Calculated properties

| formula | space group | method | refractive index extrapolated to infinite wavelength | high-frequency dielectric constant ε_∞ | refractive index at 589 nm | double refraction at long wavelengths | 589 nm birefringence | reciprocal dispersive power |
|---|---|---|---|---|---|---|---|---|
| PbC4O4 | I41/amd, No. 141 | r2SCAN shifted to the HSE06 gap | 1.81 | 3.27 | 1.85 | 0.353 | 0.394 | 26 |
| KRa2Cr2F11 | I4/mmm, No. 139 | r2SCAN+U shifted to the HSE06 gap | 1.49 | 2.21 | 1.50 | 0.009 | 0.009 | 81 |
| AmCm3(PO4)4 | Cm, No. 8 | r2SCAN shifted to the HSE06 gap | 1.74 | 3.04 | 1.76 | 0.068 | 0.070 | 77 |
| CaHI2 | C2/m, No. 12 | r2SCAN+rVV10 shifted to the HSE06 gap | 1.86 | 3.47 | 1.91 | 0.042 | 0.047 | 26 |